DFT results

r2SCAN+rVV10 predicts that Hf2Hg (I4/mmm) has a conventional cell volume of 127.4 Å³, a number of atoms in the cell of 6 and a volume per atom of 21.23 Å³.
r²SCAN predicts that B3Fe2Mn (Pmma) has a conventional cell volume of 103.2 Å³ and a number of atoms in the cell of 12.
rev-vdW-DF2 predicts that Al3CaGe2La2Pt (Amm2) has a conventional cell volume of 401.2 Å³ and a number of formula units Z of 2.
r²SCAN predicts that F7Fr3Nb (Cm) has a conventional cell volume (22 atoms) of 519.6 Å³.
PET-OMat-S (machine-learned potential) predicts that AlV2 (I4/mcm) has a conventional cell volume (Z = 4) of 175.7 Å³.
r²SCAN gives Ge4MoTi (F222) a conventional cell volume of 372.1 Å³, a number of formula units Z of 4 and a volume per atom of 15.50 Å³.
MACE-MPA-0 (machine-learned potential) gives ordered Zn0.25Cd0.75O (P-43m) a conventional cell volume of 125.6 Å³ and a number of atoms in the cell of 8.
GGA-PBE gives BaCu5Ge4Ni4 (I4/mcm) a conventional cell volume of 819.8 Å³ and a number of atoms in the cell of 56.
LDA gives lithium zinc phosphide (F-43m) a conventional cell volume (Z = 4) of 175.1 Å³ and a volume per atom of 14.59 Å³.
r2SCAN+U gives CoGaLuO4 (R3m) a conventional cell volume (hexagonal axes, Z = 3) of 251.8 Å³ and a volume per atom of 11.99 Å³.
HSE12s predicts that Al2N7Sc2Y3 (I4/mmm) has a conventional cell volume (Z = 2) of 338.5 Å³.
SOGGA predicts that AgAs2LaZn (P3m1) has a conventional cell volume (5 atoms) of 108.4 Å³.